Simulation summary

## Li3Pt3H4 [Pmmm]
r²SCAN results
resistivity at 300 K of a square wire 8 nm wide in r2SCAN: 5.0 μΩ cm

## BaNi2Ge [R-3m]
r²SCAN results
resistivity at 300 K of a square wire 8 nm wide in r2SCAN: 19.8 μΩ cm

## Sc2NS [P63/mmc]
r²SCAN results
resistivity at 300 K of a square wire 8 nm wide in r2SCAN: 27.9 μΩ cm

## Li4TaB4 [P-3m1]
r²SCAN results
resistivity at 300 K of a square wire 8 nm wide in r2SCAN: 18.9 μΩ cm

## Ba2IrH4 [I4/mmm]
r²SCAN results
resistivity at 300 K of a square wire 8 nm wide in r2SCAN: 39.3 μΩ cm